DFT results

α-bismuth tetratitanate by Boltzmann equation in the hybrid HSE06 -> relative weight of the Wigner coherence term in κ_lat at room temperature (BTE with the HSE06 hybrid functional) 32.69 %, max-to-min anisotropy ratio of the phonon thermal conductivity at room temperature from HSE06 BTE calculations 1.39, κL along the lowest-κL direction (HSE06, 300 K) 2.34 W/(m K), average fractional linewidth Γ/ω at room temperature from the HSE06 phonon BTE 3.79 %, direction-averaged lattice thermal conductivity κ_lat at room temperature from the HSE06 phonon BTE 2.79 W/(m K)
BaGa2SiSe6 [P1, no. 1] by Boltzmann equation in the hybrid HSE06 -> relative weight of the Wigner coherence term in κ_lat at room temperature (BTE with the HSE06 hybrid functional) 18.19 %, max-to-min anisotropy ratio of the phonon thermal conductivity at room temperature from HSE06 BTE calculations 1.18, lowest directional lattice thermal conductivity at room temperature from the Boltzmann transport equation with HSE06 0.54 W/(m K), average fractional linewidth Γ/ω at room temperature from the HSE06 phonon BTE 3.11 %, average lattice thermal conductivity at room temperature (HSE06) 0.584 W/(m K)
BaMgO2 [P3121] by Boltzmann equation in the hybrid HSE06 -> relative weight of the Wigner coherence term in κ_lat at room temperature (BTE with the HSE06 hybrid functional) 10.64 %, lattice thermal conductivity anisotropy κ_max/κ_min at room temperature (HSE06) 1, κL along the lowest-κL direction (HSE06, 300 K) 3.91 W/(m K), mean relative phonon linewidth at room temperature (HSE06) 2.6 %, direction-averaged lattice thermal conductivity κ_lat at room temperature from the HSE06 phonon BTE 3.95 W/(m K)
iron diboride (FeB2) [Pnma, no. 62] by Boltzmann equation in the hybrid HSE06 -> relative weight of the Wigner coherence term in κ_lat at room temperature (BTE with the HSE06 hybrid functional) 0.42 %, lattice thermal conductivity anisotropy κ_max/κ_min at room temperature (HSE06) 1.09, κL along the lowest-κL direction (HSE06, 300 K) 52.63 W/(m K), mean relative phonon linewidth at room temperature (HSE06) 0.4 %, direction-averaged lattice thermal conductivity κ_lat at room temperature from the HSE06 phonon BTE 54.99 W/(m K)